{"formula": "VFeRuAl", "sg": "F-43m", "xc": "r2SCAN", "bulk modulus [GPa]": 245}
{"formula": "O8SiZr3", "sg": "I-42m", "xc": "r2SCAN", "bulk modulus [GPa]": 228}
{"formula": "CaGa2O4", "sg": "Fd-3m", "xc": "r2SCAN", "bulk modulus [GPa]": 166}
{"formula": "BiSe5Y5", "sg": "C2/m", "xc": "r2SCAN+rVV10", "bulk modulus [GPa]": 64}
{"formula": "Sr2Pd6AlP", "sg": "R-3m", "xc": "r2SCAN", "bulk modulus [GPa]": 94}
{"formula": "P2ScTi2Zr", "sg": "I4mm", "xc": "r2SCAN", "bulk modulus [GPa]": 140}
{"formula": "Sr2MoCdO6", "sg": "Fm-3m", "xc": "PBEsol", "bulk modulus [GPa]": 137}
{"formula": "SrTiIrAl", "sg": "F-43m", "xc": "LDA", "bulk modulus [GPa]": 124}
{"formula": "AcClS", "sg": "P2_1/c", "xc": "r2SCAN+rVV10", "bulk modulus [GPa]": 35}
{"formula": "α-B2CuO6Sr2", "xc": "r2SCAN+U", "bulk modulus [GPa]": 86}
{"formula": "SrCaRh4Sn4", "sg": "Cmmm", "xc": "PBEsol", "bulk modulus [GPa]": 91}
{"formula": "Cs2KFe(CN)6", "sg": "P21/c", "xc": "r2SCAN", "bulk modulus [GPa]": 17}